Calculated properties

rhombohedral Li₂MoO₄ [R3̄, No. 148]
functional: r²SCAN+rVV10
unit cell volume (hexagonal axes): 1664 Å³
number of atoms in the cell: 126

TiV5Al2C4 [P3m1]
functional: GGA-PBEsol
unit cell volume (12 atoms): 131.8 Å³

Gd3Ni2Au [Pnma]
functional: PBE+U
unit cell volume: 533.5 Å³
number of atoms in the cell: 24
volume per atom: 22.23 Å³

orthorhombic Hg₂Mg₂S₃Te [Cmmm, No. 65]
functional: PET-OMat-S (machine-learned potential)
unit cell volume: 353.8 Å³
number of formula units Z: 2

monoclinic Au₂BaSr₄ [P2₁/m, No. 11]
functional: r²SCAN
unit cell volume (14 atoms): 578.3 Å³

monoclinic Bi₄Ca₂ScZr [P2/m, No. 10]
functional: r²SCAN+rVV10
unit cell volume (8 atoms): 238.3 Å³

rhombohedral Au₃Ba₄ [R3̄m, No. 166]
functional: r²SCAN
unit cell volume (hexagonal axes): 762.9 Å³
number of atoms in the cell: 21
volume per atom: 36.33 Å³

orthorhombic Al₃BC₃ [Pnma, No. 62]
functional: r²SCAN
unit cell volume (28 atoms): 318.6 Å³

orthorhombic BiGaSe₃ [Ama2, No. 40]
functional: r²SCAN+rVV10
unit cell volume: 580.2 Å³
number of atoms in the cell: 20
volume per atom: 29.01 Å³

monoclinic Cd₅HgS₃Se₃ [Pm, No. 6]
functional: GGA-PBE
unit cell volume: 336.9 Å³
number of formula units Z: 1

cubic GeTe [Fm-3m]
functional: BLYP
unit cell volume (8 atoms): 238.6 Å³
volume per atom: 29.83 Å³

WTcSb [F-43m]
functional: optB86b-vdW
unit cell volume (Z = 4): 229.6 Å³

trigonal AlGa₅N₆ [P3m1, No. 156]
functional: GGA-PBE
unit cell volume (12 atoms): 143.1 Å³
volume per atom: 11.92 Å³

W2TiRuO8 [Cm]
functional: GGA-PBEsol
unit cell volume (Z = 2): 269.7 Å³

spinel MgO₄Rh₂
functional: r²SCAN
unit cell volume (56 atoms): 624.4 Å³

Sc5Zr4N10 [P-1]
functional: r²SCAN
unit cell volume (19 atoms): 232.0 Å³
volume per atom: 12.21 Å³